Calculated properties

r2SCAN+rVV10 gives FrGeCl3 (R3m) an average on-site force constant of Fr of 18 N/m, an average on-site force constant of Ge of 115 N/m and an average on-site force constant of Cl of 48 N/m.
r2SCAN meta-GGA gives tugtupite (Na4BeAlSi4O12Cl) an average on-site force constant of Na of 52 N/m, an average on-site force constant of Be of 259 N/m, an average on-site force constant of Al of 472 N/m, an average on-site force constant of Si of 782 N/m, an average on-site force constant of O of 360 N/m and an average on-site force constant of Cl of 39 N/m.